DFT results

La3InAl2H18 (P-3)
functional: r2SCAN
unit cell volume: 240.0 Å³
number of atoms in the cell: 24

Sr3Ni6Sb4P2 (Immm)
functional: r2SCAN
unit cell volume: 578.4 Å³
number of atoms in the cell: 30

CsPbO(CO3) (Cm)
functional: r2SCAN
unit cell volume (Z = 4): 493.1 Å³

W2Ti2Si3Ge (Pm)
functional: PBEsol
unit cell volume: 118.7 Å³
number of formula units Z: 1

La4Ni5Ru (C2/m)
functional: r2SCAN
unit-cell volume (Z = 2): 385.4 Å³

rhombohedral BS
functional: rev-vdW-DF2
unit-cell volume (hexagonal axes): 164.2 Å³
number of atoms in the cell: 12

YbOCl (R-3m)
functional: rev-vdW-DF2
unit cell volume (hexagonal axes): 327.0 Å³
number of formula units Z: 6
volume per atom: 18.17 Å³

La2Sc4In3Ga3 (I4/mmm)
functional: r2SCAN+SOC
volume of the conventional unit cell: 555.7 Å³
number of formula units Z: 2
volume per atom: 23.15 Å³

Sc3Sb2S (P-3m1)
functional: r2SCAN
unit cell volume (6 atoms): 136.2 Å³
volume per atom: 22.70 Å³

ScZn2Si (P4/mmm)
functional: LDA
volume of the conventional unit cell (4 atoms): 59.36 Å³

Ga2AlP3 (P3m1)
functional: PBEsol
unit cell volume (6 atoms): 121.4 Å³

MgVBr6 (R-3)
functional: PBEsol
cell volume (hexagonal axes): 607.7 Å³
number of formula units Z: 3

RbNaCdF6 (P312)
functional: WC
cell volume: 173.3 Å³
number of atoms in the cell: 9

InAlS3 (R32)
functional: PBEsol
cell volume (hexagonal axes): 583.5 Å³
number of atoms in the cell: 30

tetragonal MgH2
functional: PBEsol
cell volume (Z = 2): 60.36 Å³

B2 HfRu
functional: AM05
unit cell volume (Z = 1): 32.73 Å³